Computed values

TaWMoP3 [P-6] by r²SCAN => unit cell volume (6 atoms) 89.25 Å³
Sr3TaNbO8 [R3m] by r²SCAN => cell volume V (hexagonal axes, Z = 3) 615.1 Å³, volume per atom 15.77 Å³
MgZnS2 [P3m1] by HSE => volume of the unit cell (4 atoms) 77.88 Å³
ScAuIn [P63/mmc] by r²SCAN => cell volume V (6 atoms) 121.0 Å³, volume per atom 20.16 Å³
Mg3ZnO4 [P2_1/m] by GGA-PBE => conventional cell volume (16 atoms) 155.8 Å³, volume per atom 9.735 Å³
TiPdSi [P6_3mc] by optB88-vdW => volume of the unit cell 92.42 Å³, number of formula units Z 2
Ba2SrWO6 [C2/m] by PET-OMAD-S (machine-learned potential) => conventional cell volume 312.2 Å³, number of atoms in the cell 20, volume per atom 15.61 Å³
Ho [P6_3/mmc] by MS2 => unit cell volume 64.61 Å³, number of atoms in the cell 2
ScYN2 [R-3m] by GGA-PBEsol => conventional cell volume (hexagonal axes, Z = 6) 305.4 Å³
LuHg2 [P6/mmm] by r²SCAN => unit cell volume (Z = 1) 68.34 Å³
CaPdCu2 [R3m] by PET-OMat-S (machine-learned potential) => volume of the conventional unit cell (hexagonal axes) 228.9 Å³, number of formula units Z 3
β-MgCl2 [P-3m1] by r²SCAN+rVV10 => unit cell volume (Z = 1) 65.48 Å³, volume per atom 21.83 Å³
BaTlO3 [Pm-3m] by optB88-vdW => volume of the conventional unit cell (5 atoms) 83.99 Å³
shandite Ni3Sn2S2 by SevenNet-l3i5 (machine-learned potential) => volume of the conventional unit cell (hexagonal axes) 354.7 Å³, number of atoms in the cell 21
Ta6O [C2/m] by BEEF-vdW => unit cell volume (14 atoms) 232.2 Å³
MoVAl6 [P4/mmm] by GGA-PBEsol => volume of the unit cell (8 atoms) 116.9 Å³
K2ZnSb4 [I-42d] by GGA-PBE => unit cell volume (Z = 4) 988.4 Å³
Ba2PBr [R-3m] by r²SCAN => volume of the conventional unit cell (hexagonal axes) 451.4 Å³, number of formula units Z 3
CuF3 [P6_322] by r²SCAN => unit cell volume (Z = 2) 83.52 Å³
ReRh [P4/mmm] by vdW-DF-C09 => unit cell volume (Z = 1) 28.00 Å³, volume per atom 14.00 Å³
BaMn2Te2S [Pmmn] by r²SCAN+rVV10 => volume of the unit cell 370.8 Å³, number of atoms in the cell 12
MgC2 [P4_2/mnm] by r²SCAN+rVV10 => unit-cell volume (6 atoms) 75.84 Å³, volume per atom 12.64 Å³
La2Rh3Zn [R-3m] by r²SCAN => unit cell volume (hexagonal axes) 340.4 Å³, number of formula units Z 3
VGa3 [I4/mmm] by r²SCAN => unit cell volume 115.0 Å³, number of atoms in the cell 8, volume per atom 14.38 Å³
Ca2ZnSn [Amm2] by PET-OMAD-S (machine-learned potential) => unit cell volume 215.9 Å³, number of formula units Z 2
TlPr2MnTe5 [P1] by r²SCAN => unit-cell volume 2434 Å³, number of atoms in the cell 72
YIrSi3 [I4mm] by GGA-PBEsol => conventional cell volume (Z = 2) 168.1 Å³
PdIn [Pm-3m] by TM => unit cell volume (Z = 1) 34.34 Å³
Cs2CrS2 [Ibam] by GGA-PBE => unit cell volume 672.7 Å³, number of atoms in the cell 20
HfWO4 [P-42_1m] by r²SCAN => volume of the unit cell (12 atoms) 142.4 Å³
Sc3S4 [C2/m] by HSE12s => unit-cell volume 279.9 Å³, number of atoms in the cell 14
Cu3CoSe4 [P-43m] by GGA-PBEsol => unit cell volume (8 atoms) 161.1 Å³